Calculated properties

Compound	Symmetry	Functional	Result
Ga2PSb	P-4m2	r2SCAN	volume of the conventional unit cell (4 atoms) 97.17 Å³
La3H2FCl6	Cm	BLYP+D3	volume of the conventional unit cell 556.3 Å³; number of formula units Z 2
nickel palladium oxide (NiPdO3)	R-3	r2SCAN+rVV10	volume of the conventional unit cell (hexagonal axes) 302.7 Å³; number of formula units Z 6
ZrAu	Cmcm	PBEsol	volume of the conventional unit cell (Z = 4) 157.6 Å³
HfIrCu intermetallic	Cmcm	PBEsol	volume of the conventional unit cell (12 atoms) 189.6 Å³; volume per atom 15.80 Å³
Ti3MoCo2 intermetallic	P-3m1	PBEsol	volume of the conventional unit cell (6 atoms) 80.48 Å³
Mg2Al2S2Se3	P-3m1	r2SCAN+D3(BJ)-ATM	volume of the conventional unit cell (9 atoms) 197.5 Å³
calcium nickel germanide (CaNiGe)	P4/nmm	r2SCAN	volume of the conventional unit cell (Z = 2) 114.2 Å³
Be3CdSe2Te2	R3m	r2SCAN+SOC	volume of the conventional unit cell (hexagonal axes, 24 atoms) 544.3 Å³
NaAlP2S6	C2	HSE06+D3	volume of the conventional unit cell 420.8 Å³; number of formula units Z 2
tungsten molybdenum silicide (WMoSi2)	P-3m1	PET-OMAD-S (machine-learned potential)	volume of the conventional unit cell 58.26 Å³; number of atoms in the cell 4; volume per atom 14.57 Å³
sodium tantalum selenide (Na3TaSe4)	I-43m	r2SCAN	volume of the conventional unit cell 416.6 Å³; number of formula units Z 2; volume per atom 26.04 Å³